DFT results

1. LiCa2Si3 in Pnnm: r²SCAN optical absorption per unit volume of a small spherical particle in water between 400 and 700 nm 11 μm²/μm³, optical absorption per unit volume of a small spherical particle in water between 700 and 1350 nm 6.6 μm²/μm³
2. Pd6SnB2 in C2/m: r²SCAN optical absorption per unit volume of a small spherical particle in water between 400 and 700 nm 22 μm²/μm³, optical absorption per unit volume of a small spherical particle in water between 700 and 1350 nm 6.6 μm²/μm³
3. Mg2Rh3Sn in Cmmm: r²SCAN optical absorption per unit volume of a small spherical particle in water between 400 and 700 nm 19 μm²/μm³, optical absorption per unit volume of a small spherical particle in water between 700 and 1350 nm 5.9 μm²/μm³
4. Y2Ru5Ga9 in I4/mmm: r²SCAN optical absorption per unit volume of a small spherical particle in water between 400 and 700 nm 12 μm²/μm³, optical absorption per unit volume of a small spherical particle in water between 700 and 1350 nm 3.4 μm²/μm³